First-principles data

At the HSE06 level, triclinic Cd$_4$Te$_4$O$_{14}$ (P$\bar{1}$, #2) shows a unit cell volume of 599.3 Å³, a number of atoms in the cell of 44 and a volume per atom of 13.62 Å³.